DFT results

| crystal | symmetry | theory | result |
|---|---|---|---|
| Tm3AuN | Cmcm, #63 | r2SCAN meta-GGA | unit cell volume (20 atoms) 401.4 Å³ |
| Bi2S2Te | I4/mmm | SG4 | conventional cell volume (10 atoms) 263.8 Å³ |
| V12Re3Ru | Pm-3m, #221 | r2SCAN meta-GGA | conventional cell volume 213.8 Å³; number of atoms in the cell 16 |
| Sn8GePb7 | P-4, #81 | r2SCAN meta-GGA | volume of the unit cell 597.6 Å³; number of formula units Z 1 |
| AgInTe2 | Fd-3m, #227 | r2SCAN meta-GGA | volume of the conventional unit cell (Z = 16) 1742 Å³; volume per atom 27.22 Å³ |
| BaSrZn2Ge2 | P-3m1 | AM05 | volume of the unit cell 152.6 Å³; number of formula units Z 1 |
| BaSb2B2O7 | R32, #155 | HSE06 hybrid DFT | volume of the conventional unit cell (hexagonal axes, Z = 3) 498.3 Å³ |
| ZnGePAs | P3m1, #156 | PET-OMAD-S (machine-learned potential) | unit-cell volume 84.82 Å³; number of formula units Z 1 |